First-principles data

Sn₄SbTe₇ in No. 164 by vdW-DF3-opt2 -> unit cell volume 384.1 Å³, number of atoms in the cell 12
SnPbGe7Si in Cm by optPBE-vdW -> cell volume 532.8 Å³, number of formula units Z 2
LiAlO2 in I41/amd by r2SCAN+rVV10 -> volume of the conventional unit cell 123.1 Å³, number of atoms in the cell 16
LiDyF₄ in No. 88 by r²SCAN -> volume of the conventional unit cell (24 atoms) 284.6 Å³
LiNO₃ in No. 167 by PBE+D3 -> cell volume V (hexagonal axes, Z = 6) 287.4 Å³, volume per atom 9.580 Å³
Zn₅Se₄Te in No. 12 by DFT-LDA -> unit cell volume 378.1 Å³, number of atoms in the cell 20
PdPtGeSi in No. 31 by GGA-PBE -> volume of the unit cell 128.0 Å³, number of formula units Z 2, volume per atom 16.00 Å³
GeSSe in No. 156 by PBE+D3(BJ) -> unit cell volume (3 atoms) 62.05 Å³, volume per atom 20.68 Å³